Calculated properties

Mg<sub>3</sub>Zn<sub>4</sub>O<sub>7</sub> (magnesium zinc oxide) [#5], nitrogen on the oxygen site (site 3 of 4), 1 out of 14; DFT (r2SCAN); net spin moment of the cell 1 μB; largest spin moment on one atom 0.635 μB
clinopyroxene magnesium metagermanate, nickel on the magnesium site (site 1 of 2), 1 out of 8; DFT (r2SCAN); net spin moment of the cell 2 μB; largest spin moment on one atom 1.693 μB
Fe<sub>2</sub>NiGa inverse Heusler alloy, neutral nickel vacancy, 32 atoms per supercell; DFT (PBEsol) (remark: doubtful); net spin moment of the cell 36.15 μB
Li<sub>2</sub>RhO<sub>2</sub>F [#164], neutral fluorine vacancy, 54 atoms per supercell; DFT (r2SCAN); net spin moment of the cell 1 μB; largest spin moment on one atom 0.104 μB
CaGa<sub>4</sub>O<sub>7</sub> (calcium gallium oxide) [#15], molybdenum on the calcium site, 1 out of 4; DFT (LDA); net spin moment of the cell 3.911 μB; largest spin moment on one atom 3.180 μB
SrSc<sub>2</sub>Te<sub>4</sub> (strontium scandium telluride) [#11], chlorine on the tellurium site (next to 3 Sc), 1 out of 16; DFT (r2SCAN) (remark: doubtful); net spin moment of the cell 0.111 μB; largest spin moment on one atom 0.028 μB
K4Na2AsBi [P-6m2], Sn substituting for Bi, 1 in 4; mBEEF (remark: doubtful); net spin moment of the cell 1 μB
tantalum dioxyfluoride (TaO<sub>2</sub>F) [#74], hafnium on the tantalum site, 1 out of 8; PBEsol0 (remark: doubtful); net spin moment of the cell 1 μB